C2 Ca2 Ir1 in P-3m1, no. 164, recoil-free γ-ray resonance absorption by iridium-193 by DFT (r2SCAN) -> Ir isomer shift relative to Ir metal 1.41 mm/s
MnFeIrGa in F-43m, 193Ir Mössbauer spectrum by DFT (r2SCAN) -> Ir isomer shift relative to Ir metal 0.27 mm/s
Ir1 Sr2 Zn1 in Amm2, no. 38, recoil-free γ-ray resonance absorption by iridium-193 by DFT (r2SCAN) -> Ir isomer shift relative to Ir metal 1.53 mm/s
In5 Ir2 La4 in P2/m, no. 10, recoil-free γ-ray resonance absorption by iridium-193 by DFT (r2SCAN) -> Ir isomer shift relative to Ir metal 1.94 mm/s
Ir2 Si4 Y3 in C2/m, no. 12, recoil-free γ-ray resonance absorption by iridium-193 by DFT (r2SCAN) -> Ir isomer shift relative to Ir metal 1.08 mm/s
Sr6RhIr in C2/m, 193Ir Mössbauer spectrum by r2SCAN+rVV10 -> Ir isomer shift relative to Ir metal 2.77 mm/s
Ir2 Nb3 Ta3 in R32, no. 155, recoil-free γ-ray resonance absorption by iridium-193 by DFT (r2SCAN) -> Ir isomer shift relative to Ir metal 1.51 mm/s